AlMn2O6Sb (space group R3) / r²SCAN+U / ρ: 5.35 g/cm^3 / energy relative to competing phases: -12 meV/atom
C2SiZr (space group P3m1) / GGA-PBE / electron band mass: 0.25 m_0
AsMn2PoRb (space group P4/nmm) / r²SCAN / maximum magnetic moment on an individual atom: 4.18 Bohr magnetons / magnetization: 0.00 T / absolute value of the spin polarization at E_F: 0.0 % / energetic preference for ferromagnetism over the lowest-lying alternative ordering: -195 meV per magnetic atom
P-AuBr, -0.8% equibiaxial strain in (001) / PBE+D3(BJ) / elastic strain energy: 0.362 meV/atom / mean in-plane stress (negative in compression): -0.245 GPa
F4LiRu (space group I4_1md) / r²SCAN / transport spin polarization for the optimal current direction: 0.0 % / maximum altermagnetic splitting ΔE_max: 0.00 eV / average AM spin splitting: 0.000 eV / energy gain of the most stable altermagnetic configuration over the lowest non-altermagnetic one: -1.2 meV per magnetic atom
AlB2-type Si2Y / r²SCAN / density of states within about 0.2 eV of the Fermi energy: 0.573 states/eV per atom / average electron speed at the Fermi level: 7.261 10⁵ m/s / unscreened plasma energy averaged over polarisation directions: 7.071 eV / ab-plane unscreened plasma frequency: 7.817 eV / Drude ħω_p (c-axis component): 5.272 eV / ⟨ρλ⟩ (orientational average): 7.985 10⁻¹⁶ Ω m²
Au3LiS2 (space group Cccm) / r²SCAN+rVV10 / electron band mass: 0.33 m_0
zincblende AlP, +1.5% shear deformation between [001] and [110] / GGA-PBEsol / frequency of the lowest Γ-point optical mode (negative values denote imaginary frequencies): 433.3 cm⁻¹ / lattice thermal conductivity (κ_xx + κ_yy + κ_zz)/3 at 300 K: 85.73 W/(m·K) / κ_l,avg (300 K, no isotope scattering): 85.73 W/(m·K) [measured: unstrained AlP (F-43m): thermal conductivity = 0.9 W/(cm K) (300 K)]
VO (space group Amm2) / r²SCAN+U / net magnetic moment μ: 0.0 μ_B/atom
GeLuTa (space group I4/mmm) / r²SCAN / atomic volume: 20 A^3/atom
Mn5PtSn2 (space group P4/mmm) / GGA-PBE / atomic volume: 15 A^3/atom
cotunnite-type Br2Pb / HSE06+D3 / calculated direct band gap: 4.18 eV / ρ: 6.90 g/cm^3 / energy relative to competing phases: -381 meV/atom [measured: band gap = 4.23 eV (from exciton spectrum), density = 6.66 g/cm³ (298 K)]